First-principles data

Within r²SCAN, HfCoNiCu [Pmmm, orthorhombic] is found to have an absolute value of eQV_zz/h at the cobalt nucleus of 41.1 MHz, a Co NQR frequency ν<sub>NQR</sub> (highest line) of 8.80 MHz, an electric field gradient V<sub>zz</sub> at Ni of -3.40 ×10²¹ V/m², a η of the EFG at Ni of 0.55, an absolute value of eQV_zz/h at the nickel nucleus of 13.3 MHz and a Ni NQR frequency ν<sub>NQR</sub> (highest line) of 6.98 MHz. Within r2SCAN+rVV10, Tl<sub>3</sub>YPu<sub>2</sub>Te<sub>6</sub> [C2/m, monoclinic] is found to have a Tl 6s electron count per atom (filled states) of 1.9, a centroid of the occupied Tl 6s PDOS (E<sub>VBM</sub> = 0) of -4.84 eV, a Tl 6p electron count per atom (filled states) of 1.0, an Y 4d electron count per atom (filled states) of 1.8, a Pu 6d electron count per atom (filled states) of 2.1 and a Pu 5f electron count per atom (filled states) of 5.4.